Simulation summary

- rock-salt HfN in Fm-3m: SCAN unit cell volume (Z = 4) 90.93 Å³
- In2Sn intermetallic in C2/m: DFT-PBEsol unit cell volume (Z = 4) 311.2 Å³
- silver gold fluoride AgAuF4 in I4/mcm: PET-MAD-S 1.6 (machine-learned potential) unit-cell volume (24 atoms) 355.1 Å³
- CaTi2Ga4 intermetallic in I4/mmm: PET-OMAD-S (machine-learned potential) volume of the unit cell (14 atoms) 241.2 Å³
- magnesium cadmium oxide Mg3CdO4 in Pmn21: DFT-r2SCAN unit cell volume 204.2 Å³, number of formula units Z 2
- AgIn8 in I4/mmm: DFT-PBEsol volume of the conventional unit cell 435.6 Å³, number of formula units Z 2
- Pd in Fm-3m: DFT-PBE cell volume V (4 atoms) 61.22 Å³
- cesium vanadium telluride CsVTe3 in C2221: DFT-r2SCAN unit cell volume (Z = 4) 705.9 Å³
- francium cobalt sulfide FrCoS2 in Immm: r2SCAN+rVV10 unit cell volume (16 atoms) 458.4 Å³, volume per atom 28.65 Å³
- CaPdAuGa2 intermetallic in P4/nmm: PET-OMat-S (machine-learned potential) volume of the conventional unit cell (Z = 2) 200.5 Å³, volume per atom 20.05 Å³
- MgIn2Se4 in I-42m: DFT-HSE06 cell volume 404.5 Å³, number of formula units Z 2, volume per atom 28.89 Å³
- zinc tin phosphide ZnSnP2 in P-4m2: PET-MAD-S 1.6 (machine-learned potential) unit-cell volume (4 atoms) 90.73 Å³
- tantalum niobium tungsten oxide Ta2NbWO8 in Pmmm: DFT (LDA) volume of the conventional unit cell (12 atoms) 134.8 Å³, volume per atom 11.23 Å³
- tantalum carbide Ta4C5 in I4/m: DFT-r2SCAN cell volume V 217.6 Å³, number of formula units Z 2, volume per atom 12.09 Å³
- hafnium zirconium nitride HfZr2N3 in P-3m1: DFT-PBE conventional cell volume 71.72 Å³, number of atoms in the cell 6
- Y3BiO4S2 in Amm2: DFT-PBEsol unit-cell volume (Z = 2) 330.6 Å³